Calculated properties

Calculations on C14 Laves phase HfMn$_{2}$ with PBE yield a volume of the conventional unit cell of 169.3 Å³ and a number of formula units Z of 4.

With PBE, we obtain for rutile HfO$_{2}$ a volume of the unit cell (Z = 2) of 77.36 Å³.

Calculations on SrAuO$_{2}$ (space group C2/m, No. 12) with MACE-MPA-0 (machine-learned potential) yield a conventional cell volume (16 atoms) of 261.1 Å³.

With PET-OMat-S (machine-learned potential), we obtain for Ga$_{3}$Al$_{2}$AsSb$_{4}$ (space group Imm2, No. 44) a cell volume V of 575.1 Å³ and a number of formula units Z of 2.

With HSE06, we obtain for Ga$_{2}$SnTe (space group I$\bar{4}$2d, No. 122) a cell volume V (16 atoms) of 481.0 Å³.

With r2SCAN+rVV10, we obtain for CrHfSe4 (space group C2/m) a volume of the unit cell of 278.5 Å³ and a number of atoms in the cell of 12.

Calculations on NiAuSn (space group I4/mmm, No. 139) with PBEsol yield a conventional cell volume of 203.5 Å³ and a number of atoms in the cell of 12.

With MS-B86bl, we obtain for Ba$_{2}$CaTa$_{2}$O$_{8}$ (space group R$\bar{3}$m, No. 166) a volume of the unit cell (hexagonal axes) of 675.4 Å³, a number of formula units Z of 3 and a volume per atom of 17.32 Å³.